First-principles data

cubic TiIr3(100) on top of cubic BaMoO3(100) / r2SCAN+rVV10 / separation work: 4.25 J m-2 / shortest film–substrate distance: 2.02 Å / work function of TiIr3 minus that of BaMoO3: 1.70 eV
two-layer Sr2CoO2Br2 / r2SCAN+rVV10 / interfacial work of separation: 0.347 J m-2 / shear stiffness per unit area: 42.7 GPa/nm / vertical gap between the layers' outermost atomic centres: 2.41 Å
orthorhombic PdSe2(001) on top of cubic Ge(100) / r2SCAN+rVV10 / separation work: 0.712 J m-2 / shortest film–substrate distance: 2.59 Å
hexagonal MoSe2(0001) on top of tetragonal Sm2O2Te(101) / r2SCAN+rVV10 / separation work: 0.50 J m-2 / shortest film–substrate distance: 3.09 Å / interface dipole Δ: 1.36 eV